Crystal	Symmetry	Case	expt.	Functional	Remark	Result
AgSb5O13	Cmcm	-	-	r2SCAN	-	convex hull distance ΔE_hull 0.0 meV atom⁻¹; cohesive energy 4.14 eV/atom; D_calc 6.29 g/cc; formation energy per atom including spin-orbit coupling -1.360 eV/atom
CdGe2S2Te	P3m1	-	-	PBEsol	-	theoretical band-gap energy 0.0 eV
Mo2Ta2W3	C2/m	-	-	r2SCAN	-	⟨q_Bader⟩(Ta) 0.66 e; ⟨q_Bader⟩(W) -0.34 e; ⟨q_Bader⟩(Mo) -0.15 e
Ba3O5Sc2Se	P4/mmm	-	-	r2SCAN	-	bulk modulus B 85 GPa
C9H9BN6O3	P63/m	-	-	r2SCAN+rVV10	-	electron effective mass mn* (density of states) 2.7 m0; electron effective density of states (Nc) at room temperature 1.1e+20 cm⁻³; energy separation between the two lowest conduction bands 0.06 eV; effective mass of a hole (m*h) 3.9 m0; effective hole mass for density of states calculations 4.4 m0; NV (300 K) 2.3e+20 cm⁻³
Ta(110)/TiO2(110) (brookite structure)	-	-	-	r2SCAN+rVV10 with HSE06 band edges	-	electron injection barrier 0.267 eV
borcarite (Ca4Mg[B4O6(OH)6](CO3)2)	-	hole transport	-	r2SCAN + spin-orbit coupling	The holes are so heavy that they may hop rather than move in bands, which the calculation assumes	peak τ-scaled power factor σS²/τ at room temperature 5.4 ×10¹⁰ W/(m K² s); peak τ-scaled power factor σS²/τ at 600 K 7.0 ×10¹⁰ W/(m K² s); peak τ-scaled power factor σS²/τ at 900 K 8.0 ×10¹⁰ W/(m K² s)
manganese aluminum (MnAl)	Pm-3m	ε_biax = +2.4% in the (001) plane	unstrained MnAl (τ, P4/mmm): ordered moment 1.94 μB (for Mn)	PBEsol+SOC	-	N(E) within ~0.2 eV of EF 0.938 states/eV per atom; largest atomic spin magnetic moment 1.841 μB; maximum absolute site-resolved orbital moment m_orb 0.033 μB
Mg2SnTe3	P-3m1	-	-	LDA	-	theoretical band-gap energy 0.0 eV
CuPdTiY	F-43m	-	-	PBEsol	-	E_form -0.3 eV/atom
InMg2S6U	R3	-	-	HSE06	-	theoretical direct band gap 2.44 eV
ordered La2Pt2Mg0.5Cd0.5	C2/m	-	-	PET-MAD-S 1.6 (machine-learned potential)	-	polycrystalline shear wave velocity 1.348 km/s; Debye temperature from elastic constants 157.2 K